crystal & symmetry & functional & current spin polarisation (positive for majority spin) [%] & v$_{F}$ (rms) [10⁵ m/s] & lowest plasma frequency ω$_{p}$ along any direction [eV] & resistivity scaling figure of merit ρ$_{0}$ × λ [10⁻¹⁶ Ω m²] & ρλ figure of merit along the optimum axis [10⁻¹⁶ Ω m²] & highest ρλ among the transport axes [10⁻¹⁶ Ω m²] \\
\hline
Lu2SbSe & R-3m & r²SCAN+rVV10 & 0.00 & 7.33 & 4.39 & 18.4 & 18.0 & 19.0 \\